Computed values

ScAlN2 (Pmc21) by r2SCAN meta-GGA => bulk modulus 143 GPa
rhombohedral RhCaBa3O6 (R-3c) by HSE06 hybrid DFT => largest sphere-integrated Rh moment magnitude 0.60 Bohr magnetons
orthorhombic In4Sr2O7N (Pma2), middle pair by rev-vdW-DF2 (remark: doubtful: it includes the strain energy of another functional's geometry) => energy change ΔE on forming the pair from isolated defects -0.010 eV
rhombohedral ZrCaO3 (R-3) by DFT (PBEsol) (remark: doubtful) => hole effective mass (harmonic mean over directions) 2.421 m0
triclinic NpB12H12 (P1) by r2SCAN meta-GGA => V/N 9.3 Å^3/atom
SrInBi (Pnma) by r²SCAN+rVV10 => optical reflectivity R at 450 nm 50 %, optical reflectivity R at 550 nm 50 %, optical reflectivity R at 633 nm 46 %, optical reflectivity R at 650 nm 45 %
orthorhombic Mo3Al2O12 (Pbcn), chlorine incorporated on the oxygen sublattice (ClO), site 8d at 0.17 0.14 0.19 by r²SCAN with HSE06 band edges (remark: further charges may be stable) => unpaired-electron count n_unp at a net charge of +1 0.00, unpaired-electron count n_unp at a net charge of 0 1
hexagonal GaCr4C2As (P-6m2) by r²SCAN with spin–orbit coupling => local orbital moment on As for spin quantisation along the a axis 0.001 Bohr magnetons
cubic NiCa4 (Pm-3m) by HSE06 hybrid DFT => V/N 35.4 Å^3/atom
trigonal PtTaSe4 (P-3m1), 1 + 1 superlattice by rev-vdW-DF2 => DOS within ~0.4 eV of EF 0.348 states/eV per atom, shear modulus (VRH average) 24.69 GPa, VRH-averaged elastic modulus E 61.56 GPa, elastic tensor component C11 129.1 GPa, elastic tensor component C12 37.92 GPa, elastic tensor component C13 19.80 GPa
SnSiS3 (P21/c), (110) surface, ending in Sn over 3 S, from the bulk band edges by r²SCAN+rVV10 => CBM depth below vacuum 3.78 eV
orthorhombic SnCu2O3 (Imm2), holes by r²SCAN with spin–orbit coupling (remark: The undoped crystal's own electrons and holes change the coefficient by 10 μV/K or more up to 10²¹ per cm³ at 300 K, up to 10²¹ at 600 K and up to 10²¹ at 900 K, and the second set's often at heavier doping and lower temperature too. Those values, of which some even have their sign reversed, hang on the overlap, and on giving electrons and holes the same relaxation time. r2SCAN can close a real gap. HSE06 gives these bands no gap) => S (600 K, doping 1e+18 cm⁻³) -15 μV K⁻¹, S (600 K, doping 1e+19 cm⁻³) -14 μV K⁻¹, S (600 K, doping 1e+20 cm⁻³) -8 μV K⁻¹, S (600 K, doping 1e+21 cm⁻³) 45 μV K⁻¹
rhombohedral ordered Cr2Se1.5S1.5 (R3), at 300 K by r2SCAN meta-GGA => lattice thermal conductivity κL in the a direction 10 W m-1 K-1, κL,b 10 W m-1 K-1, c-axis phonon thermal conductivity kph 6.9 W m-1 K-1
CuCoS4 (P2/m) by r2SCAN meta-GGA => interband contribution to ε2 at 0.5 eV 25, interband contribution to ε2 at 0.75 eV 18, interband contribution to ε2 at 1 eV 13, interband contribution to ε2 at 1.25 eV 8.9, interband contribution to ε2 at 1.5 eV 4.9, interband contribution to ε2 at 2 eV 4.2
rhombohedral Ni3O8 (R-3) by SevenNet-l3i5 (machine-learned potential) (remark: not the ground state) => bulk modulus B 97 GPa
tetragonal Ni4YCaP4 (P4/mmm) by r2SCAN meta-GGA => shear elastic modulus 86.4 GPa, Young's modulus 215 GPa, transverse contraction ratio 0.24, density 5.79 g/cc, bulk modulus 140 GPa, universal anisotropy factor AU 0.27
tetragonal ZnNiSc2 (P4/mmm) by r2SCAN meta-GGA => Sc 3d PDOS at EF (states/eV/Sc atom) 0.75, Ni 3d PDOS at EF (states/eV/Ni atom) 0.43, Zn 3d PDOS at EF (states/eV/Zn atom) 0.018
hexagonal Al3IrCa2 (P63/mmc) by r2SCAN meta-GGA => nearest-neighbour Al–Al distance 2.66 Å, nearest-neighbour bond length d(Ir–Al) 2.66 Å, nearest-neighbour bond length d(Ca–Al) 3.13 Å
cubic NiGdSb by r²SCAN and HSE06 => max. thickness-shear k² 1.8 %, highest transverse thin-film piezoelectric coefficient e31,f 0.47 C/m², maximum energy harvesting figure of merit 1.4 GPa
rhombohedral SrHgSe2O6 (R-3) by r2SCAN meta-GGA => ΔE_hull 75 meV/atom, cohesive energy of the solid 3.74 eV per atom, density 5.68 g/cc, energy of formation including the spin-orbit interaction -1.298 eV per atom
Ir50Ta50 amorphous alloy by r2SCAN meta-GGA (remark: a learned potential made the glass; some cells are partly ordered; not converged) => absolute Seebeck coefficient at 300 K 0.3 μV K⁻¹
baddeleyite-type HfO2, strontium-yttrium pair (SrHf–YHf) by HSE06 hybrid DFT (remark: the host may rearrange around Sr_Hf–Y_Hf(0); shallow levels aren't counted) => highest stable q 0 e
amorphous Si87Sr13 oxynitride with 67% N by r²SCAN+rVV10 (remark: a learned potential made the glass; this method failed its lab check; its conductivities tend to be low) => κAF at 600 K 1.24 W m-1 K-1
Ba2ZnO3 (C2/c), electrons by HSE06 with spin–orbit coupling => S (600 K, doping 1e+18 cm⁻³) -465 μV K⁻¹, S (600 K, doping 1e+19 cm⁻³) -271 μV K⁻¹, S (600 K, doping 1e+20 cm⁻³) -106 μV K⁻¹